cubic Laves phase Fe2Lu was studied in r2SCAN, where its unscreened Drude ħω_p equals 3.74 eV, its lowest plasmon energy ħω_pl equals 15.83 eV, its −ε′/ε″ (633 nm) equals 0.07, its solar absorptance of an opaque sample equals 42 %, its luminous transmittance of a 10 nm thick film equals 20 % and its avg. Im ε_inter for λ from 800 to 2500 nm equals 30.

Within r2SCAN, BaLaCu2Si2 in P-3m1 is found to have an unscreened Drude ħω_p of 3.34 eV, a minimum unscreened plasma energy over polarizations of 1.01 eV, a lowest plasmon energy ħω_pl of 11.84 eV, a −ε′/ε″ (633 nm) of 0.31, a solar absorptance of an opaque sample of 48 % and a luminous transmittance of a 10 nm thick film of 53 %.